crystal; space group; system; functional; remark; result; lab value
Rb3RuH7; Fmm2; -; r²SCAN; -; formation energy per atom -0.32 eV atom⁻¹; -
SrHfV2O8; C2/m; holes; r2SCAN with spin–orbit coupling; -; "maximum S²σ/τ at 300 K 9.3 ×10¹⁰ W/(m K² s); maximum S²σ/τ at 600 K 23 ×10¹⁰ W/(m K² s); maximum S²σ/τ at 900 K 29 ×10¹⁰ W/(m K² s)"; -
Y4SbPS2; P2/m; -; r²SCAN; -; "ε″ (interband, 3 eV) 6.8; ε″ (interband, 5 eV) 7.0"; -
PdF4(010)/BaGeO3(001) heterojunction; -; -; r2SCAN+rVV10 with HSE06 band edges; -; "VBO (PdF4 − BaGeO3) -1.28 eV; CBO (PdF4 − BaGeO3) -3.83 eV"; -
SrS2(001)/TmNiSb(100) heterojunction; -; -; r2SCAN+rVV10 with HSE06 band edges; 4f levels left out; "VBO (SrS2 − TmNiSb) 0.0334 eV; CBO (SrS2 − TmNiSb) 2.03 eV"; -
FeSi2O6; C2/c; -; r2SCAN+U+rVV10; -; "electric field gradient (EFG) Vzz at iron nuclei -2.39 ×10²¹ V/m²; (Vxx − Vyy)/Vzz at the Fe site 0.37"; -
FeGa3; P42/mnm; using the r²SCAN-relaxed structure; GLLB-SC; -; theoretical electronic band gap 0.80 eV; -
Ba3Ge2P4; C2/c; -; r2SCAN+rVV10; -; "C11 85.5 GPa; C12 39.6 GPa; C13 18.1 GPa; C22 82.4 GPa; C23 15.4 GPa; C33 95.0 GPa"; -
Rb3InOS2; C2/m; -; HSE; -; "theoretical minimum direct energy gap 3.19 eV; theoretical Eg^SOC 3.12 eV"; -
FeTe3O7Br; P21/c; -; r2SCAN+U; -; total magnetic moment per atom 0.00 μ_B/atom; -
Li2ZrN2; P-3m1; T = 600 K; r²SCAN; -; "upper cut-off frequency enclosing 50% of the integrated spectral thermal conductivity κ(ω) for 100 nm grains 154 1/cm; upper cut-off frequency enclosing 90% of the integrated spectral thermal conductivity κ(ω) for 100 nm grains 419 1/cm"; -
orthorhombic tridymite (SiO2); C2221; +3.6% shear strain between [001] and [100]; HSE06+BSE; -; "binding energy of the lowest zero-momentum exciton 1.339 eV; n(589 nm) with excitonic effects 1.524"; "unstrained SiO2 (quartz): refractive index 1.544 (at 589 nm, uniaxial crystal); unstrained SiO2 (α-quartz, P3121): exciton binding energy 0.6 eV (single crystal, approximate, absorption edge minus first exciton peak)"
TiSbSe4; C2/m; 2D sheet, 3 layers thick; LDA; doubtful; cleavage energy Ecl 0.26 J/m²; -
GeNb2O6; Cc; n-type carriers; HSE06 with spin–orbit coupling; -; "maximum S²σ/τ at 300 K 16 ×10¹⁰ W/(m K² s); maximum S²σ/τ at 600 K 21 ×10¹⁰ W/(m K² s); maximum S²σ/τ at 900 K 24 ×10¹⁰ W/(m K² s)"; -
Li2WF6; P42/mnm; -; r2SCAN+U; -; atomic volume 11.1 Å³/atom; -
Ta2CrCo3; R-3m; -; HSE; -; bulk modulus K 273 GPa; -
V2RhIr5; Amm2; -; r²SCAN; -; "DOS at the Fermi level (SOC included) 0.39 per eV per atom; atomisation energy per atom including spin-orbit effects 6.34 eV atom⁻¹"; -
Nb2VAu; Ama2; -; SevenNet-0 (machine-learned potential); -; atomic volume 17.2 Å³/atom; -
TiNbVAl; F-43m; -; r²SCAN; -; electronic DOS at the Fermi energy 0.33 per eV per atom; -
NiCuPTe2; Cmc21; -; MACE-MPA-0 (machine-learned potential); without LO-TO splitting; highest optical phonon frequency at Γ 278 1/cm; -
melt-quenched amorphous Si–Al–O–N (33.6 at.% Si, 5.9 at.% Al, 29 at.% O and 31.4 at.% N); -; -; r2SCAN+rVV10; a learned potential made the glass; "Cahill minimum lattice thermal conductivity at 300 K 1.5 W m-1 K-1; Cahill–Pohl κ_min(T → ∞) 2.0 W m-1 K-1; longitudinal acoustic (LA) sound velocity vLA 8.74 km s⁻¹; transverse speed of sound 4.96 km s⁻¹"; -
Y2Re3Si5; P4/mnc; -; r²SCAN; -; electronic DOS at the Fermi energy 0.35 per eV per atom; -
Ti2NbMo; C2/m; -; r²SCAN; -; atomic volume 16.9 Å³/atom; -
pyrochlore Hg2Mn2SF6; -; -; r2SCAN+U; -; "electric field gradient (EFG) Vzz at manganese nuclei 2.34 ×10²¹ V/m²; (Vxx − Vyy)/Vzz at the Mn site 0.01; modulus of the manganese nuclear quadrupole coupling e²Qq/h 18.7 MHz; highest ν_NQR(Mn) 5.61 MHz; electric field gradient (EFG) Vzz at sulfur nuclei 0.00 ×10²¹ V/m²; electric field gradient (EFG) Vzz at fluorine nuclei 2.64 ×10²¹ V/m²"; -
Li2(BF4)F; I41/amd; n-type carriers; r2SCAN with spin–orbit coupling; -; "maximum S²σ/τ at 300 K 3.6 ×10¹⁰ W/(m K² s); maximum S²σ/τ at 600 K 9.9 ×10¹⁰ W/(m K² s); maximum S²σ/τ at 900 K 18 ×10¹⁰ W/(m K² s)"; -
TiNi2Ga5; I4/mmm; -; r²SCAN; -; electronic DOS at the Fermi energy 0.28 per eV per atom; -
Bi2S3 bilayer; -; -; r2SCAN+rVV10; this method failed a lab check: work of separation; work of separation 0.27 J/m²; -
SrPt2B; P6222; -; r²SCAN; -; total magnetic moment per atom 0.00 μ_B/atom; -
Ca2InAlS5; Cmc21; -; r²SCAN; -; "largest longitudinal component of the piezoelectric stress tensor in any direction 0.74 C/m²; largest longitudinal piezoelectric charge coefficient 9.4 pC/N; largest shear piezoelectric strain coefficient 13.5 pC/N; magnitude of the hydrostatic piezoelectric strain constant 12.4 pC/N; largest longitudinal open-circuit electric field per unit uniaxial stress 59.7 mV m/N; square of the maximum thickness-mode electromechanical coupling factor 4.8 %"; -
perovskite YGaO3; -; Va_O center, Wyckoff position 8d at (0.2, 0.55, 0.7); r2SCAN with HSE06 band edges; further charges may be stable; PL FWHM (300 K, hole capture, initial charge +1) 0.65 eV; -
Ac2CoMnO6; Fm-3m; -; r2SCAN+U; -; "mean Bader basin volume V_Bader of Co 8.0 Å³; mean Bader basin volume V_Bader of Mn 6.5 Å³; mean Bader basin volume V_Bader of Ac 19.7 Å³; mean Bader basin volume V_Bader of O 11.4 Å³"; -
Ta2Co; I4/mcm; -; PBEsol with spin–orbit coupling; -; "superconducting Tc for a Coulomb pseudopotential of 0.10 1.6 K; superconducting Tc for a Coulomb pseudopotential of 0.16 0.42 K"; -